We ran r2SCAN+rVV10 on tetragonal C10H4Cl4O2 [I41/a, no. 88] and found that its 2p orbital population per C atom (occupied states) is 2.6, its mean energy of the filled carbon 2p states measured from the valence band edge is -4.30 eV, its 1s orbital population per H atom (occupied states) is 0.5, its mean energy of the filled hydrogen 1s states measured from the valence band edge is -7.47 eV, its 2p orbital population per O atom (occupied states) is 4.7 and its mean energy of the filled oxygen 2p states measured from the valence band edge is -3.96 eV. We ran r2SCAN+rVV10 on tetragonal lanthanum scandium antimonide LaScSb [I4/mmm, no. 139] and found that its 5s orbital population per Sb atom (occupied states) is 1.5, its E_F-referenced center of mass of the occupied Sb 5s partial DOS is -9.77 eV, its 5p orbital population per Sb atom (occupied states) is 3.8 and its E_F-referenced center of mass of the occupied Sb 5p partial DOS is -3.04 eV. When monoclinic rubidium sodium silicide Rb3NaSi4 [P21/c, no. 14] is calculated with r2SCAN meta-GGA, the 4p orbital population per Rb atom (occupied states) is 6.0, the mean energy of the filled rubidium 4p states measured from the valence band edge is -11.95 eV, the 3p orbital population per Si atom (occupied states) is 3.1 and the mean energy of the filled silicon 3p states measured from the valence band edge is -1.60 eV. We ran r2SCAN+rVV10 on Sr2CoIr [R3m] and found that its 3d orbital population per Co atom (occupied states) is 7.8, its E_F-referenced center of mass of the occupied Co 3d partial DOS is -2.43 eV, its 5d orbital population per Ir atom (occupied states) is 8.4 and its E_F-referenced center of mass of the occupied Ir 5d partial DOS is -2.68 eV. When tetragonal MnIrAl2 intermetallic [I4/mmm, no. 139] is calculated with r2SCAN meta-GGA, the 3d orbital population per Mn atom (occupied states) is 5.8, the E_F-referenced center of mass of the occupied Mn 3d partial DOS is -2.93 eV, the 5d orbital population per Ir atom (occupied states) is 8.2, the E_F-referenced center of mass of the occupied Ir 5d partial DOS is -3.61 eV, the 3p orbital population per Al atom (occupied states) is 2.3 and the E_F-referenced center of mass of the occupied Al 3p partial DOS is -4.54 eV. When C3H7NS [P212121] is calculated with r2SCAN+rVV10, the 2p orbital population per C atom (occupied states) is 2.9, the mean energy of the filled carbon 2p states measured from the valence band edge is -5.76 eV, the 1s orbital population per H atom (occupied states) is 0.6, the mean energy of the filled hydrogen 1s states measured from the valence band edge is -5.85 eV, the 2p orbital population per N atom (occupied states) is 2.8 and the mean energy of the filled nitrogen 2p states measured from the valence band edge is -5.53 eV. We ran r2SCAN meta-GGA on tetragonal Mg8RhIn5 intermetallic [I-4, no. 82] and found that its 4d orbital population per Rh atom (occupied states) is 9.1, its E_F-referenced center of mass of the occupied Rh 4d partial DOS is -2.12 eV, its 5s orbital population per In atom (occupied states) is 1.6, its E_F-referenced center of mass of the occupied In 5s partial DOS is -5.21 eV, its 5p orbital population per In atom (occupied states) is 2.8 and its E_F-referenced center of mass of the occupied In 5p partial DOS is -2.50 eV. When Mn2NbAl [P4/mmm] is calculated with r2SCAN meta-GGA, the 3d orbital population per Mn atom (occupied states) is 5.7, the E_F-referenced center of mass of the occupied Mn 3d partial DOS is -2.53 eV, the 4d orbital population per Nb atom (occupied states) is 4.4, the E_F-referenced center of mass of the occupied Nb 4d partial DOS is -2.49 eV, the 3p orbital population per Al atom (occupied states) is 2.6 and the E_F-referenced center of mass of the occupied Al 3p partial DOS is -3.13 eV.